First-principles data

- ZnCu3S4 (P-43m): vdW-DF unit-cell volume 159.8 Å³, number of atoms in the cell 8, volume per atom 19.98 Å³
- YRh5 (P6/mmm): PBE unit-cell volume 103.1 Å³, number of atoms in the cell 6, volume per atom 17.18 Å³
- Hg3ZnSeSTe2 (Cm): r²SCAN unit-cell volume 473.3 Å³, number of atoms in the cell 16, volume per atom 29.58 Å³
- Ca2IrO4 (I4/mmm): LDA unit-cell volume 171.5 Å³, number of formula units Z 2, volume per atom 12.25 Å³
- Mo4Si (I4/mmm): r²SCAN unit-cell volume (Z = 4) 307.6 Å³, volume per atom 15.38 Å³
- MnF3 (P6/m): r2SCAN+U unit-cell volume 187.7 Å³, number of atoms in the cell 12, volume per atom 15.64 Å³
- Ga4AlP2As3 (I-4m2): PBEsol unit-cell volume 432.8 Å³, number of atoms in the cell 20, volume per atom 21.64 Å³
- La2ZrTiSi2 (P-4m2): MACE-MPA-0 (machine-learned potential) unit-cell volume 138.9 Å³, number of formula units Z 1
- V3Ni (Pm-3n): MACE-MPA-0 (machine-learned potential) unit-cell volume (8 atoms) 100.7 Å³, volume per atom 12.58 Å³
- Sc5Cl4F11 (P4/mmm): r²SCAN unit-cell volume (20 atoms) 387.4 Å³
- ScTiCu (P-62m): PET-OMat-S (machine-learned potential) unit-cell volume (9 atoms) 160.2 Å³
- BaSr2GaS4Cl (I4/mcm): r2SCAN+rVV10 unit-cell volume 879.5 Å³, number of formula units Z 4